Simulation summary

| Crystal | Space group | Method | Heat capacity at 50 K and constant volume [J/(mol K)] | Heat capacity at 100 K and constant volume [J/(mol K)] | Heat capacity at 200 K and constant volume [J/(mol K)] | Heat capacity at 298 K and constant volume [J/(mol K)] | Heat capacity at 600 K and constant volume [J/(mol K)] | Heat capacity at 1000 K and constant volume [J/(mol K)] | experiment |
|---|---|---|---|---|---|---|---|---|---|
| Cs6PbS4 | P63mc, hexagonal | r²SCAN+rVV10 | 172 | 233 | 262 | 268 | 273 | 274 | - |
| orthorhombic BaCu2Se2 | - | r2SCAN meta-GGA | 59.0 | 98.5 | 117.0 | 121.0 | 124.0 | 124.5 | - |
| MoO2 | R3m, rhombohedral | r²SCAN+U+rVV10 | 3.9 | 12.6 | 35.1 | 50.4 | 67.2 | 72.0 | MoO2 (P21/c): heat capacity 55.98 J/(mol K) (298 K) |
| BiNiSbO6 | P42nm, tetragonal | r²SCAN+U | 22.5 | 68.4 | 133.2 | 170.1 | 207.9 | 217.8 | - |